Calculated properties

crystal	symmetry	case	theory	remark	result
Hf₂NZn	P6₃/mmc	P = 6 GPa	r2SCAN	-	DOS within ~0.2 eV of E_F 0.374 states/eV per atom
La₂SrZn₃	P4/mmm	-	r2SCAN	-	Im ε_inter at ħω = 3 eV 6.8; Im ε_inter at ħω = 5 eV 5.1
B₂PuRu	Pnma	-	r2SCAN	-	electron occupation of the 2p subshell per boron atom 2.3; DOS-weighted average of E − E_F over occupied B 2p states -4.02 eV
Nb3Si2	P4/mbm	-	r2SCAN	-	shear elastic modulus 121 GPa; elastic modulus 303 GPa
ordered In₀.₅Ga₀.₅BAs₂	Amm2	-	r2SCAN	without LO-TO splitting	highest Γ-point phonon frequency 601 1/cm
Ge₂O₆Zr	C2/c	-	r2SCAN	-	mean vibrational wavenumber of the Zr sublattice 233 1/cm; mean vibrational wavenumber of the Ge sublattice 302 1/cm; mean vibrational wavenumber of the O sublattice 469 1/cm
CuO₂SSi	Pmc2₁	P = 1 GPa	r²SCAN+D3(BJ)	-	lowest optical phonon frequency at Γ (imaginary shown as negative) 64.71 1/cm
Al₃CoNi₂	P4/mmm	-	r2SCAN	-	absorption cross section per particle volume (C_abs/V) for a small sphere immersed in water, 400 to 700 nm 20 μm²/μm³; absorption cross section per particle volume (C_abs/V) for a small sphere immersed in water, 700 to 1350 nm 9.2 μm²/μm³
F-43m AlAs(110) grown on Pnma LaFeO₃(100)	-	-	r²SCAN+rVV10 with HSE06 band edges	-	valence-band offset (AlAs minus LaFeO₃) 2.54 eV; conduction-band offset (AlAs minus LaFeO₃) 0.86 eV
ZrGaAl2	I4/mmm	-	rVV10	-	lowest optical phonon frequency at Γ (imaginary shown as negative) 72.86 1/cm
Ag₂Yb(110) surface	I4/mmm	Ag2Yb termination above Ag2Yb	r2SCAN	-	workfunction 3.24 eV
ordered In₀.₂₅Ga₀.₇₅P₀.₇₅As₀.₂₅	Pm	-	r2SCAN	-	lattice parameter along the a axis 6.531 Å; b lattice parameter 3.952 Å; c 6.866 Å
Fe3Ir	P4/mmm	+3.6% biaxial strain in the (001) plane, other dimensions held	TM	-	magnetic moment 2.31 μB/atom
Bi₃Pd₁₂Si	P4/mmm	-	r2SCAN	-	absorption cross section per particle volume (C_abs/V) for a small sphere immersed in water, 400 to 700 nm 13 μm²/μm³; absorption cross section per particle volume (C_abs/V) for a small sphere immersed in water, 700 to 1350 nm 3.4 μm²/μm³
AsHK₂Sn	P2₁/m	-	r²SCAN+rVV10	-	E_f -0.44 eV per atom
C₈H₁₀N₂	P2₁/c	-	HSE06+D3(BJ)	-	conduction-band effective mass 1.47 mₑ
Hf3PdPt2ZnIn2	Amm2	-	r2SCAN	-	mean imaginary dielectric constant ε₂ due to interband transitions at wavelengths of 800 to 2500 nm 21
Hg₄Se₅Sn	I-4	-	r2SCAN	-	conduction-band effective mass 1.02 mₑ
Na6FeH8	Fm-3m	-	r2SCAN	-	conduction-band effective mass 0.79 mₑ
S₂Sn₃Te	Immm	-	r²SCAN+rVV10	-	average volume per atom 26.6 Å³ per atom
Al₄Rh₃Ru	Pmmm	-	r2SCAN	-	Im ε_inter at ħω = 0.5 eV 22; Im ε_inter at ħω = 0.75 eV 19; Im ε_inter at ħω = 1 eV 20; Im ε_inter at ħω = 1.25 eV 18; Im ε_inter at ħω = 1.5 eV 18; Im ε_inter at ħω = 2 eV 15
ordered Cd₀.₈Zn₀.₂Se₀.₈Te₀.₂	C2	-	r2SCAN	-	lattice parameter along the a axis 6.120 Å; b lattice parameter 30.70 Å; c 4.327 Å; ρ 5.537 g cm⁻³; average distance from each atom to its closest neighbor 2.627 Å; mean bond length at the Se site for 4-fold coordination 2.621 Å
La2Au3Zn5	Ibam	-	r2SCAN	-	E_f -0.56 eV per atom
Ge₈La₄Ni₃	Pmm2	-	r2SCAN	-	(ρλ)_max (worst transport axis) 76.3 ×10⁻¹⁶ Ω m²